Computed values

Q: What does DFT (r2SCAN) give for the lithium calcium osmium oxide Li2CaOsO6 [P2_1/c]?
A: The energy above the convex hull is 44 meV per atom, the energy of cohesion is 4.88 eV atom⁻¹, the crystal density is 5.12 g/cm3 and the formation energy per atom including spin-orbit coupling is -1.841 eV atom⁻¹.

Q: What does HISS give for FeIr7 [Fm-3m] (at 5 GPa) (remark: not the ground state)?
A: The lowest ω_opt(Γ) (< 0 if imaginary) is 108.6 cm⁻¹.

Task: estimate the r2SCAN + SOC result for holes in the valence band of tungsten telluride WTe2 [P-6m2] (remark: The undoped crystal's own electrons and holes change the coefficient by 10 μV/K or more up to 10¹⁹ per cm³ at 900 K, and the second set's often at heavier doping and lower temperature too. Those values hang on the gap, and on giving electrons and holes the same relaxation time. r2SCAN usually makes a gap too narrow).
Answer: S (900 K, doping 1e+18 cm⁻³) 93 μV/K, S (900 K, doping 1e+19 cm⁻³) 396 μV/K, S (900 K, doping 1e+20 cm⁻³) 240 μV/K and S (900 K, doping 1e+21 cm⁻³) 100 μV/K

Task: estimate the an optimally tuned hybrid (PBE-based, with a spin-orbit correction) result for the copper gallium aluminum oxide Cu2GaAlO4 [P-3m1].
Answer: calculated difference between the minimum direct gap and the fundamental gap with the optimally tuned hybrid functional 1.01 eV

Task: estimate the DFT (r2SCAN) result for triclinic NdBO3.
Answer: maximum phonon frequency 1448 cm⁻¹, maximum ωLO(Γ) 1448 cm⁻¹, mean vibrational frequency 494 cm⁻¹, first-moment Debye temperature 948 K, widest phononic band gap 215 cm⁻¹ and zero-point vibrational energy (ZPVE) 91.9 meV per atom

Task: estimate the DFT (r2SCAN) result for the Ni-In-Sn compound Ni3InSn2 [P6/mmm].
Answer: ΔEf -0.2 eV atom⁻¹

Q: What does DFT (r2SCAN) give for the cesium thallium fluoride CsTlF3 [Fm-3m]?
A: The average net Bader charge per Cs atom is 0.92 e, the average net Bader charge per Tl atom is 1.39 e and the average net Bader charge per F atom is -0.77 e.

Q: What does r2SCAN+U give for the rubidium aluminum vanadium oxide RbAlV3O8 [Cm] (remark: the magnetic order is undecided)?
A: The max. atomic moment is 0.83 μB, the saturation magnetization is 0.24 T and the E(lowest non-FM order) − E(FM) is 0.0 meV per magnetic atom.

Q: What does DFT-LDA give for Al2Co2AuFeTi2 [P-4m2] (remark: not the ground state)?
A: The N(E) within ~0.2 eV of EF is 0.680 states/eV per atom, the spin polarization near the Fermi level is -3.38 % and the highest spin moment of any atom is 0.631 μB.

Q: What does r2SCAN with HSE06 band edges give for a Sb-on-Te substitution (Sb(Te)) in Cu10Te4S13 [Cm] (Wyckoff position 2a at (0.21, 0, 0.53), chemical potentials most favourable to the defect)?
A: The defect formation energy ΔHD,q (q = +1, EF = EV) is 0.99 eV, the defect formation energy ΔHD,q (q = 0, EF = EV) is 0.75 eV and the defect formation energy ΔHD,q (q = -1, EF = EV) is 0.82 eV.

Q: What does DFT (r2SCAN) give for MnLa2O2Se2 [Cmc2_1]?
A: The energy above the convex hull is 18 meV per atom, the energy of cohesion is 5.82 eV atom⁻¹ and the crystal density is 5.96 g/cm3.

Task: estimate the r2SCAN+rVV10 result for AgY8Ge3Te4 [R-3m].
Answer: D(EF) with spin-orbit interaction 0.44 per eV per atom